Computed values

Calculations on Mg2PdSn2 [I41/amd] with r²SCAN+D3(BJ)-ATM yield a volume of the conventional unit cell of 423.0 Å³ and a number of atoms in the cell of 20.